EAM (force field) predicts that tetragonal Au₈Cu (I4/mmm) has a cell volume (Z = 2) of 290.4 Å³.

HSEsol predicts that orthorhombic CsHgScSe₃ (Cmcm) has a cell volume V of 690.2 Å³ and a number of formula units Z of 4.